Calculated properties

Compound; Symmetry; Functional; Remark; Result
SrTa2O6; P-31m; PET-OMat-S (machine-learned potential); -; "unit cell volume 133.8 Å³; number of formula units Z 1"
Ti-Mn-Ir compound Ti₅MnIr₆; P2/m; DFT-PBEsol; not the ground state; unit-cell volume (Z = 1) 172.5 Å³
Tl₄As₃Bi; P4̄3m; MACE-MPA-0 (machine-learned potential); -; "unit-cell volume (8 atoms) 272.0 Å³; volume per atom 34.00 Å³"
Ca₂LaTaO₆ (calcium lanthanum tantalum oxide); R3̄; MACE-MPA-0 (machine-learned potential); -; "conventional cell volume (hexagonal axes) 444.3 Å³; number of formula units Z 3"
Ga5AlP2As4; R3; MACE-MPA-0 (machine-learned potential); -; "volume of the conventional unit cell (hexagonal axes) 818.0 Å³; number of formula units Z 3"
ZrVCo; Imma; MACE-MPA-0 (machine-learned potential); -; "unit cell volume 181.5 Å³; number of atoms in the cell 12; volume per atom 15.13 Å³"
BaC₄O₄; I4/mcm; DFT-r2SCAN; -; "unit cell volume 504.0 Å³; number of atoms in the cell 36; volume per atom 14.00 Å³"
CFN; Imm2; HSE06+D3; -; unit cell volume (Z = 2) 102.4 Å³
NaInSiO₄; Pnma; r2SCAN+rVV10; -; "conventional cell volume 334.3 Å³; number of formula units Z 4"
HfZr2TiO8; Cm; DFT-r2SCAN; -; "cell volume V 324.3 Å³; number of atoms in the cell 24; volume per atom 13.51 Å³"
InZrN (indium zirconium nitride); Pnma; DFT-r2SCAN; -; "unit cell volume (Z = 4) 240.1 Å³; volume per atom 20.01 Å³"
Sc2SeTe; R-3m; DFT-r2SCAN; -; "unit cell volume (hexagonal axes) 274.2 Å³; number of atoms in the cell 12; volume per atom 22.85 Å³"
Na₂Yb(CO₃)₂F; C2/c; DFT-r2SCAN; -; "unit cell volume 1172 Å³; number of atoms in the cell 96; volume per atom 12.21 Å³"
MgSc₂HfO₆ (magnesium scandium hafnium oxide); R3̄; r2SCAN0; -; cell volume V (hexagonal axes, 30 atoms) 356.4 Å³
LaSbO; P21/m; DFT-r2SCAN; -; "conventional cell volume 143.0 Å³; number of atoms in the cell 6"
O; P3₂21; HSE06+D3; -; "volume of the unit cell (9 atoms) 114.0 Å³; volume per atom 12.67 Å³"
Zr-Ta-Co-Ni compound ZrTaCoNi₃; R3m; DFT-PBEsol; -; "unit cell volume (hexagonal axes) 232.2 Å³; number of atoms in the cell 18"
PtSn₃S₅Se₃; Pm; optB88-vdW; -; volume of the conventional unit cell (12 atoms) 283.9 Å³
Sn₃Si₇C₂; P3m1; DFT-PBEsol; -; "unit cell volume 251.3 Å³; number of atoms in the cell 12"
InGaSb₂ (indium gallium antimonide); F4̄3m; DFT-PBE; -; "volume of the conventional unit cell 2132 Å³; number of atoms in the cell 64"
wurtzite CdS; P6₃mc; DFT-PBEsol; -; cell volume V (4 atoms) 99.48 Å³
SrLaAgGe; F-43m; MACE-MPA-0 (machine-learned potential); -; conventional cell volume (Z = 4) 440.5 Å³
Nb₂CSeTe; Cm; HSE06+D3(BJ); -; unit-cell volume (10 atoms) 169.8 Å³
Y₃ReB₇ (yttrium rhenium boride); Cmcm; DFT-PBEsol; -; unit cell volume (44 atoms) 510.9 Å³